First-principles data

| Formula | Symmetry | Theory | Result |
|---|---|---|---|
| CdCoTeO6 | P-31c | r²SCAN+U | n-type DOS effective mass 7.6 mₑ; effective conduction band density of states (300 K) 5.3e+20 cm^-3; energy difference from the first conduction band to the next with the same spin 0.00 eV; hole effective mass mh* 7.4 mₑ; hole DOS mass mdh 13 mₑ; 300 K effective density of valence-band states NV 1.1e+21 cm^-3 |
| Ba3Al3P5 (barium aluminum phosphide) | R-3c | r²SCAN+rVV10 | n-type DOS effective mass 3.3 mₑ; effective conduction band density of states (300 K) 1.5e+20 cm^-3; energy of the next conduction band above the lowest one 0.00 eV; hole effective mass mh* 1.8 mₑ; hole DOS mass mdh 3.3 mₑ; 300 K effective density of valence-band states NV 1.5e+20 cm^-3 |
| BiFeSc2O6 (bismuth iron scandium oxide) | R3 | r²SCAN+U | n-type DOS effective mass 24 mₑ; effective conduction band density of states (300 K) 2.9e+21 cm^-3; energy difference from the first conduction band to the next with the same spin 0.01 eV; hole effective mass mh* 3.3 mₑ; hole DOS mass mdh 3.4 mₑ; 300 K effective density of valence-band states NV 1.6e+20 cm^-3 |
| Sr4HgF10 (strontium mercury fluoride) | I4/m | r²SCAN | n-type DOS effective mass 1.0 mₑ; effective conduction band density of states (300 K) 2.6e+19 cm^-3; energy of the next conduction band above the lowest one 4.03 eV; hole effective mass mh* 6.0 mₑ; hole DOS mass mdh 10 mₑ; 300 K effective density of valence-band states NV 7.9e+20 cm^-3 |
| Nd4Zr3O12 (neodymium zirconium oxide) | P-1 | r²SCAN | n-type DOS effective mass 2.5 mₑ; effective conduction band density of states (300 K) 9.7e+19 cm^-3; energy of the next conduction band above the lowest one 0.39 eV; hole effective mass mh* 5.8 mₑ; hole DOS mass mdh 11 mₑ; 300 K effective density of valence-band states NV 8.8e+20 cm^-3 |
| CsLiSiAs2 | Cmme | r²SCAN+rVV10 | n-type DOS effective mass 0.55 mₑ; effective conduction band density of states (300 K) 1e+19 cm^-3; energy of the next conduction band above the lowest one 0.75 eV; hole effective mass mh* 0.82 mₑ; hole DOS mass mdh 1.2 mₑ; 300 K effective density of valence-band states NV 3.1e+19 cm^-3 |
| TlYBi2O6 (thallium yttrium bismuth oxide) | R3 | r²SCAN | n-type DOS effective mass 5.0 mₑ; effective conduction band density of states (300 K) 2.8e+20 cm^-3; energy of the next conduction band above the lowest one 1.21 eV; hole effective mass mh* 5.4 mₑ; hole DOS mass mdh 5.5 mₑ; 300 K effective density of valence-band states NV 3.2e+20 cm^-3 |
| MnV3O9 (manganese vanadium oxide) | C2/c | r²SCAN+U | n-type DOS effective mass 10 mₑ; effective conduction band density of states (300 K) 8.1e+20 cm^-3; energy difference from the first conduction band to the next with the same spin 0.00 eV; hole effective mass mh* 3.4 mₑ; hole DOS mass mdh 4.4 mₑ; 300 K effective density of valence-band states NV 2.3e+20 cm^-3 |
| CuMn(SeO4)2 | C2/m | r²SCAN+U | n-type DOS effective mass 2.7 mₑ; effective conduction band density of states (300 K) 1.1e+20 cm^-3; energy difference from the first conduction band to the next with the same spin 2.00 eV; hole effective mass mh* 7.3 mₑ; hole DOS mass mdh 7.0 mₑ; 300 K effective density of valence-band states NV 4.6e+20 cm^-3 |
| CsCaP3O9 | Pnma | r²SCAN | n-type DOS effective mass 0.56 mₑ; effective conduction band density of states (300 K) 1e+19 cm^-3; energy of the next conduction band above the lowest one 0.72 eV; hole effective mass mh* 6.5 mₑ; hole DOS mass mdh 16 mₑ; 300 K effective density of valence-band states NV 1.7e+21 cm^-3 |
| K6Br5Cl | C2/m | r²SCAN+rVV10 | n-type DOS effective mass 0.39 mₑ; effective conduction band density of states (300 K) 6.1e+18 cm^-3; energy of the next conduction band above the lowest one 1.89 eV; hole effective mass mh* 3.5 mₑ; hole DOS mass mdh 5.8 mₑ; 300 K effective density of valence-band states NV 3.5e+20 cm^-3 |
| MoSe4Cl | P-1 | r²SCAN+rVV10 | n-type DOS effective mass 1.3 mₑ; effective conduction band density of states (300 K) 3.6e+19 cm^-3; energy of the next conduction band above the lowest one 0.34 eV; hole effective mass mh* 1.5 mₑ; hole DOS mass mdh 1.5 mₑ; 300 K effective density of valence-band states NV 4.8e+19 cm^-3 |